First-principles data

- cesium tantalum molybdenum oxide (CsTaMoO6) in Imma, No. 74: r2SCAN meta-GGA mean Bader charge (Cs) 0.92 e, mean Bader charge (Ta) 3.06 e, mean Bader charge (Mo) 2.93 e, mean Bader charge (O) -1.15 e
- tantalum oxide (Ta2O5) in Cmcm, No. 63: r2SCAN meta-GGA mean Bader charge (Ta) 3.00 e, mean Bader charge (O) -1.20 e